1. Cu2ThAs2 in Pnma: r2SCAN unit-cell volume 375.6 Å³, number of formula units Z 4
2. Zr2S3 in C2/m: PBEsol unit-cell volume 392.8 Å³, number of formula units Z 4
3. Al2InZnAsSe4 in P1: r2SCAN+rVV10 unit-cell volume (Z = 1) 223.3 Å³
4. AgAu2SrGe in Imm2: rVV10 unit-cell volume 234.7 Å³, number of formula units Z 2, volume per atom 23.47 Å³
5. CsBiF4 in R-3m: LDA unit-cell volume (hexagonal axes, Z = 3) 339.8 Å³
6. Gd4CN2Se in P21/m: r2SCAN unit-cell volume (Z = 2) 287.8 Å³
7. anti-bixbyite Ca3N2: r2SCAN+rVV10 unit-cell volume (80 atoms) 1470 Å³, volume per atom 18.37 Å³
8. In4CuLiAs2S4 in Pmn21: PET-OMat-S (machine-learned potential) unit-cell volume 593.1 Å³, number of atoms in the cell 24, volume per atom 24.71 Å³